Computed values

When AlAgF6 (space group R-3) is calculated with WC, the unit cell volume (hexagonal axes, 24 atoms) is 280.2 Å³.
When zinc-blende GaAs (space group No. 216) is calculated with LDA, the unit cell volume (Z = 4) is 178.7 Å³.
We ran r2SCAN+rVV10 on tetragonal Sc15N17 (space group No. 107) and found that its unit cell volume is 730.9 Å³, its number of atoms in the cell is 64 and its volume per atom is 11.42 Å³.
We ran vdW-DF3-opt2 on Bi2AsPSe8 (space group P1) and found that its conventional cell volume (12 atoms) is 327.7 Å³.